First-principles data

C13H13CuKN2O3S (space group P-1) by r²SCAN+rVV10 → elastic constant C24 -0.7 GPa, elastic constant C25 -2.3 GPa, elastic constant C26 1.3 GPa, elastic constant C34 0.0 GPa, elastic constant C35 -0.3 GPa, elastic constant C36 0.2 GPa
Co4 Ga1 Mn3 (space group P4/mmm) by SevenNet-l3i5 (machine-learned potential) (remark: without LO-TO splitting) → highest phonon wavenumber at q = 0 (without LO–TO splitting) 250 cm-1